DFT results

* Pd6InO8 (Fm-3m): r²SCAN net magnetic moment 0.00 μB/formula unit
* Li2BaAs2 (Immm): HSEsol magnetic moment 0.00 μB per formula unit
* MnCuCo4Sn2 (P4/mmm): HSE (remark: doubtful: the cell isn't fully relaxed; another spin order may be lower) magnetic moment 10.76 μB per formula unit
* LaTiNbO6 (Pna2_1): r²SCANh net magnetic moment 0.00 μB/formula unit